DFT results

Ti2LaNaO6 (No. 65)
functional: r²SCAN
cell volume V: 463.2 Å³
number of atoms in the cell: 40
volume per atom: 11.58 Å³

U3AgK2S8 (No. 8)
functional: r2SCAN+rVV10
unit cell volume: 809.5 Å³
number of atoms in the cell: 28

NiSeO3 (Pnma)
functional: r2SCAN+U+rVV10
unit-cell volume: 217.4 Å³
number of atoms in the cell: 20
volume per atom: 10.87 Å³

SnIn2S4 (No. 63)
functional: r²SCAN
cell volume V: 623.3 Å³
number of formula units Z: 4

Ag3KS2 (No. 227)
functional: r2SCAN+rVV10
unit-cell volume: 2163 Å³
number of formula units Z: 16

AlPtCo2 (No. 47)
functional: EAM (force field)
unit cell volume: 52.66 Å³
number of atoms in the cell: 4

CdSrO2 (No. 123)
functional: r2SCAN+rVV10
volume of the conventional unit cell: 62.53 Å³
number of formula units Z: 1
volume per atom: 15.63 Å³

Ru2Y2O7 (No. 227)
functional: r²SCAN
conventional cell volume: 1045 Å³
number of formula units Z: 8